Computed values

Al3AgLa2 (Cm, #8)
functional: DFT (r2SCAN)
cell volume per atom: 24.0 Å^3/atom

InY3 (I4/mmm, #139)
functional: DFT (r2SCAN)
unscreened plasma energy of the conduction electrons: 1.41 eV
minimum unscreened plasma energy over polarizations: 1.33 eV
lowest bulk plasmon energy: 12.56 eV
plasmonic quality factor −ε1/ε2 at 633 nm: 0.36
solar absorptance at zero transmittance: 42 %
luminous transmittance of a 10 nm thick film: 30 %

Nb2Mg2Se7 (C2/m, #12)
functional: SevenNet-0 (machine-learned potential)
cell volume per atom: 28.9 Å^3/atom

double perovskite MoMnBa2O6 (Fm-3m, #225), (110) surface plane, 2 O termination above Ba2MnMoO2, from the bulk band edges
functional: r²SCAN+U
surface electron affinity: 3.49 eV